DFT results

Within DFT-r2SCAN, SrCaW₂O₈ (space group I4̄m2) is found to have an electron effective mass m_n* (density of states) of 1.2 m_e, an electron effective density of states (Nc) at 300 K of 3.2e+19 per cm³, an energy offset of the second conduction band from the first of 0.53 eV, an effective mass of a hole (m*_h) of 6.1 m_e, a hole DOS effective mass of 9.2 m_e and a VB effective density of states at 300 K of 7e+20 per cm³. Within DFT-r2SCAN, NbMnCo₄ (space group F4̄3m) is found to have an enthalpy of formation of -0.1 eV/atom. ordered Hg₀.₆Cd₀.₄Te (space group R3̄m) was studied in PET-OMat-S (machine-learned potential), where its enthalpy of formation equals -0.1 eV/atom. Within r²SCAN with HSE06 band edges, v_Sn in Ti₂Pt₂SnSi (space group Pm) (Wyckoff 1b, (x, y, z) = (0.37, 0.5, 0.62)) (remark: further charges may be stable) is found to have a full width at half maximum of the emission band at 300 K for hole capture at charge -1 of 0.19 eV. FeCoSi (space group P63/mmc) was studied in DFT-r2SCAN, where its enthalpy of formation equals -0.3 eV/atom. La_Ga in rhombohedral LaGaO₃ (space group R3̄c) (in the growth environment that most promotes this defect) was studied in r²SCAN with HSE06 band edges, where its formation energy at the VBM for charge state +2 equals 3.04 eV, its formation energy at the VBM for charge state +1 equals 3.14 eV, its formation energy at the VBM for charge state 0 equals 4.17 eV, its formation energy at the VBM for charge state -1 equals 9.46 eV and its formation energy at the VBM for charge state -2 equals 15.15 eV. Fe₂CoAl₈ (space group C2/m) was studied in DFT-r2SCAN, where its N(E_F) equals 0.33 per eV per atom. Within HSE06+SOC, ordered In₀.₅Al₀.₅Se (space group C2/c) is found to have an undoped Seebeck coefficient along the third-best conducting direction at 300 K of 202 μV/K, an undoped Seebeck coefficient along the third-best conducting direction at 600 K of 146 μV/K and an undoped Seebeck coefficient along the third-best conducting direction at 900 K of 121 μV/K. La₃CuGeSe₇ (space group P6₃) was studied in r²SCAN+rVV10, where its CBM effective mass equals 0.67 m_e. Within DFT-r2SCAN, Na₆Cu₉(PO₄)₈ (space group P1̄) is found to have a K/G of 1.80, a longitudinal wave velocity of 5.48 km s⁻¹, a v_t of 3.10 km s⁻¹, an average elastic wave velocity v_m of 3.45 km s⁻¹, a θ_Debye of 456 K and a minimal lattice thermal conductivity (k_min) of 1.3 W m-1 K-1. Within r²SCAN+U, CsFe(SO₄)₂ (space group P3̄) is found to have a G of 22.9 GPa, a Young's modulus of 54.4 GPa, a negative ratio of transverse to axial strain of 0.19, a density ρ of 3.43 g/cm3, a bulk modulus −V(∂P/∂V) of 28.0 GPa and a universal elastic anisotropy (A_U) of 0.85. SrAl2Te2Se2 (space group Cccm) was studied in r²SCAN+rVV10 shifted to the HSE06 gap, where its refractive index along the a axis at 589 nm equals 2.67, its n_b(589 nm) equals 2.60 and its refractive index along the c axis at 589 nm equals 2.40. inverse weberite ZnFeF₅·2H₂O was studied in DFT-HSE06, where its calculated minimum direct energy gap equals 4.74 eV. TlNiNpSe3 (space group P21/m) was studied in r²SCAN+rVV10, where its 5f-projected electron count per Np site in the occupied bands equals 4.1, its occupied Np 5f band center relative to the Fermi level equals -0.75 eV, its 4p-projected electron count per Se site in the occupied bands equals 4.5 and its occupied Se 4p band center relative to the Fermi level equals -2.93 eV. Na5InCl8 (space group Cmmm) was studied in r²SCAN+rVV10 shifted to the HSE06 gap, where its refractive index in the long-wavelength limit equals 1.63, its optical dielectric constant equals 2.66, its optical constant n at 589 nm equals 1.65, its birefringence in the long-wavelength limit equals 0.008, its birefringence Δn at 589 nm equals 0.008 and its Abbe number equals 43. Within DFT-r2SCAN, Tc₇Ni (space group P6̄m2) is found to have a density ρ of 11.24 g/cm3, an energy above the convex hull of competing phases of 36 meV per atom and a density of states at the Fermi level of 1.03 per eV per atom. Within DFT (LDA), ordered Cs₁.₅Rb₀.₅S (space group P4̄m2) (remark: without LO-TO splitting) is found to have a maximum zone-center phonon frequency (no LO-TO splitting) of 193 cm⁻¹. BaAg₂Al₄ (space group Cmmm) was studied in DFT-r2SCAN, where its elastic stiffness constant C11 equals 86.3 GPa, its elastic stiffness constant C12 equals 50.5 GPa, its elastic stiffness constant C13 equals 42.9 GPa, its elastic stiffness constant C22 equals 76.4 GPa, its elastic stiffness constant C23 equals 63.2 GPa and its elastic stiffness constant C33 equals 67.8 GPa. MgFe₂O₄ (space group P4₁22) was studied in DFT-HSE06, where its calculated minimum direct energy gap equals 3.58 eV. AlGaAs₂(112) [zincblende (110)]/CdZnTe₂(100) [zincblende (110)] was studied in r²SCAN+rVV10, where its work of separation equals 0.39 J m⁻², its minimum distance across the interface d_min equals 2.52 angstrom and its interface dipole barrier equals 0.15 eV. C₁₃H₈AgF₃N₄O₃S₂ (space group P1̄) was studied in r²SCAN+rVV10, where its average net Bader charge per Ag atom equals 0.64 e, its average net Bader charge per C atom equals 0.36 e, its average net Bader charge per O atom equals -1.40 e, its average net Bader charge per N atom equals -0.99 e, its average net Bader charge per H atom equals 0.13 e and its average net Bader charge per S atom equals 1.91 e. Fe₃MgSn₂ (space group P6/mmm) was studied in DFT-HSE06 (remark: doubtful), where its G_Hill equals 43.92 GPa, its Young's modulus (Voigt–Reuss–Hill average) equals 109.3 GPa, its C11 equals 136.9 GPa, its C12 equals 43.41 GPa, its C13 equals 22.76 GPa and its C33 equals 192.7 GPa. Within DFT-r2SCAN, TiW (space group Pmmn) is found to have a V/N of 16 Å³/atom. Within PET-OMAD-S (machine-learned potential), Sn_Al (next to 6 Rh and 2 Ru) in RuRh₅Al₆ (space group Immm) (substitution level 1/12) is found to have a substitutional energy of 1.7 eV. Rh₅AuIn₄ (space group P4/mmm) was studied in DFT-r2SCAN, where its 4d-projected electron count per Rh site in the occupied bands equals 8.5, its occupied Rh 4d band center relative to the Fermi level equals -2.24 eV, its 5d-projected electron count per Au site in the occupied bands equals 9.7, its occupied Au 5d band center relative to the Fermi level equals -3.95 eV, its 5s-projected electron count per In site in the occupied bands equals 1.0 and its occupied In 5s band center relative to the Fermi level equals -6.82 eV. Within DFT-r2SCAN, Tm2Ti2O7 (space group Fd-3m) is found to have an average on-site harmonic force constant for thulium of 190 N/m, an average on-site harmonic force constant for titanium of 296 N/m and an average on-site harmonic force constant for oxygen of 204 N/m. Within DFT-r2SCAN, Sr₂Ge₂Si (space group C2/m) is found to have a real part of the dielectric function at 633 nm of 6.9 and an imaginary permittivity ε″ at 633 nm of 12. Within PET-OMat-S (machine-learned potential), Ta₂VCrCo₂ (space group C2/m) is found to have a V/N of 14 Å³/atom. Within DFT-r2SCAN, Ni_Au in Ba₅Rh₂Au (space group Fmmm) (substitution level 1/4) is found to have a lattice constant a of 11.81 angstrom, a cell length b of 11.82 angstrom, a lattice parameter c of 15.58 angstrom, an average bond length at the dopant site (10 nearest neighbors) of 3.610 angstrom and a volumetric strain based on volume per atom of -0.859 %. Within DFT-HSE06, Rb2ThAu6 (space group P-62m) is found to have a calculated bandgap of 0.7 eV. Within optPBE-vdW, Hf2AuC (space group R3m) is found to have a V/N of 17 Å³/atom. Within DFT-r2SCAN, Y₃Ag₅Al₆ (space group Immm) is found to have a V/N of 19 Å³/atom.